{"compound": "Li6MnCl8", "space_group": "Fm-3m", "method": "RPBE", "remark": "other calculations of this phase find no net moment", "total spin moment per formula unit [μB]": 5.00}
{"compound": "KPbCl₃", "space_group": "Pnma, no. 62", "method": "r2SCAN+rVV10", "total spin moment per formula unit [μB]": 0.00}